Simulation summary

Nb5CrMn4 in P4/mmm, (101) surface, 11.9 Å film / r²SCAN / work function Φ 3.9 eV
(010)-oriented HfNZr3 surface in Pmn2_1, top layer HfZr, then 2 Zr / r²SCAN / work function Φ 3.5 eV
(212)-oriented CNb2 surface in Pnma / r²SCAN / work function Φ 3.6 eV
LaPtIn in P-62m, (11-21) surface, ending in PtIn over La / r²SCAN / work function Φ 3.7 eV
(110)-oriented NiO4Zn2 surface in Imma, top layer half a layer of Zn, then ZnNiO4 / r²SCAN / work function Φ 5.8 eV
(210)-oriented Ti3P-type SiTa3 surface / GGA-PBEsol / work function Φ 4.0 eV
(010)-oriented Hf2SnY surface in Cmcm, top layer Y, then Sn / r²SCAN / work function Φ 2.8 eV
TaW in P4/nmm, (100) surface, ending in TaW over TaW / r²SCAN / work function Φ 4.0 eV
Ti4ZnBi2 in I4/mcm, (100) surface / r²SCAN / work function Φ 3.9 eV
(01-12)-oriented Mg5N8Ta3 surface in R-3m, top layer Mg2Ta2N4, then Mg3TaN4 / r²SCAN / work function Φ 2.6 eV
(121)-oriented CaMg5Zn2 surface in Immm / r²SCAN / work function Φ 3.6 eV
Nd2Zn6Ge3 in P-62m, (11-21) surface, ending in half a plane of Zn over Ge / r²SCAN / work function Φ 4.5 eV